Computed values

We ran DFT-r2SCAN on Sc3PdGa3 (space group C2/m, #12) and found that its unit cell volume is 531.7 Å³, its number of atoms in the cell is 28 and its volume per atom is 18.99 Å³.

We ran DFT-r2SCAN on Sr3ScIn4 (space group P4/mmm) and found that its volume of the conventional unit cell (8 atoms) is 241.4 Å³.